1. Ba3AgBi6Se13 [P21/m]: r2SCAN+rVV10 energy above the convex hull 20 meV/atom, E_coh 3.56 eV/atom, density of states at the Fermi energy 0.23 per eV per atom, Sommerfeld parameter γ from the bare DOS at EF 12.4 mJ/(mol K²), calculated density 6.92 g/cm^3, formation energy E_f calculated with spin–orbit coupling (SOC) -0.871 eV/atom
2. Mo9S11Tl2 [R-3]: r²SCAN energy above the convex hull 8 meV/atom, E_coh 4.73 eV/atom, density of states at the Fermi energy 0.38 per eV per atom, Sommerfeld parameter γ from the bare DOS at EF 19.6 mJ/(mol K²), calculated density 5.97 g/cm^3, formation energy E_f calculated with spin–orbit coupling (SOC) -0.742 eV/atom
3. V6CoSe2 [P-62m]: PBEsol+DMFT electronic specific heat coefficient Cel/T 28.656 mJ/(mol K²)
4. Ba3Th2NpN6 [C2/m]: r²SCAN energy above the convex hull 26 meV/atom, E_coh 5.60 eV/atom, density of states at the Fermi energy 0.23 per eV per atom, Sommerfeld parameter γ from the bare DOS at EF 6.6 mJ/(mol K²), calculated density 8.73 g/cm^3, formation energy E_f calculated with spin–orbit coupling (SOC) -1.360 eV/atom
5. AlAsInP [R3m]: r²SCAN wavenumber of the lowest-lying optical phonon at the Brillouin zone centre (negative if imaginary) 65.07 cm-1, average linear CTE at 300 K 4.809 ×10⁻⁶ K⁻¹, α⊥c(300 K) 4.789 ×10⁻⁶ K⁻¹, c-axis coefficient of thermal expansion (CTE) at 300 K 4.850 ×10⁻⁶ K⁻¹, heat-capacity-weighted average of the mode Grüneisen parameters at 300 K 0.683, constant-pressure heat capacity at 300 K 89.20 J/(mol K)
6. Ga2PdSn [P21/m]: r²SCAN energy above the convex hull 143 meV/atom, E_coh 3.46 eV/atom, density of states at the Fermi energy 0.35 per eV per atom, Sommerfeld parameter γ from the bare DOS at EF 3.32 mJ/(mol K²), calculated density 8.12 g/cm^3, formation energy E_f calculated with spin–orbit coupling (SOC) -0.197 eV/atom
7. Bi2NSSr6 [Fm-3m]: r2SCAN+rVV10 energy above the convex hull 94 meV/atom, E_coh 3.71 eV/atom, density of states at the Fermi energy 0.30 per eV per atom, Sommerfeld parameter γ from the bare DOS at EF 7.2 mJ/(mol K²), calculated density 5.18 g/cm^3, formation energy E_f calculated with spin–orbit coupling (SOC) -1.234 eV/atom
8. MoSi6Ti2 [C222]: r²SCAN wavenumber of the lowest-lying optical phonon at the Brillouin zone centre (negative if imaginary) 141.6 cm-1, average linear CTE at 300 K 7.920 ×10⁻⁶ K⁻¹, heat-capacity-weighted average of the mode Grüneisen parameters at 300 K 1.571, constant-pressure heat capacity at 300 K 194.67 J/(mol K), entropy S at T = 298.15 K 179.91 J/(mol K)
9. Ni3(PO4)2·8H2O [C2/m]: r2SCAN+U+rVV10 heat capacity at constant volume (50 K) 44 J/(mol K), heat capacity at constant volume (100 K) 163 J/(mol K), heat capacity at constant volume (200 K) 340 J/(mol K), heat capacity at constant volume (298 K) 459 J/(mol K), heat capacity at constant volume (600 K) 648 J/(mol K), heat capacity at constant volume (1000 K) 751 J/(mol K)
10. BaLi4P4Sr3 [C2/m]: PBEsol constant-pressure heat capacity at 300 K 272.9 J/(mol K), entropy S at T = 298.15 K 362.4 J/(mol K)
11. Hg2ITe [Ima2]: r2SCAN+rVV10 energy above the convex hull 94 meV/atom, E_coh 1.52 eV/atom, density of states at the Fermi energy 0.09 per eV per atom, Sommerfeld parameter γ from the bare DOS at EF 0.84 mJ/(mol K²), calculated density 7.80 g/cm^3, formation energy E_f calculated with spin–orbit coupling (SOC) -0.149 eV/atom
12. AgGa8Y2 [P4/mmm]: r²SCAN energy above the convex hull 86 meV/atom, E_coh 3.42 eV/atom, density of states at the Fermi energy 0.34 per eV per atom, Sommerfeld parameter γ from the bare DOS at EF 8.7 mJ/(mol K²), calculated density 6.62 g/cm^3
13. FeIrO6Tl2 [R-3]: r2SCAN+U energy above the convex hull 120 meV/atom, density of states at the Fermi energy 0.18 per eV per atom, Sommerfeld parameter γ from the bare DOS at EF 4.2 mJ/(mol K²), calculated density 10.62 g/cm^3, formation energy E_f calculated with spin–orbit coupling (SOC) -1.021 eV/atom
14. Co6GaSn4Zn [P6/mmm], lattice fixed to that of Co6ZnGaGe4: PBEsol+DMFT electronic specific heat coefficient Cel/T 37.03 mJ/(mol K²)
15. BeNbPt [Pnma]: r²SCAN energy above the convex hull 0.0 meV/atom, E_coh 5.97 eV/atom, density of states at the Fermi energy 0.62 per eV per atom, Sommerfeld parameter γ from the bare DOS at EF 4.35 mJ/(mol K²), calculated density 12.09 g/cm^3, formation energy E_f calculated with spin–orbit coupling (SOC) -0.670 eV/atom
16. B4HfNi4Zr [Cmmm]: PBEsol+DMFT electronic specific heat coefficient Cel/T 15.17 mJ/(mol K²)